Simulation summary

MgHgS2 in P3m1 | DFT-r2SCAN | specific heat at 300 K 0.316 J/(g K)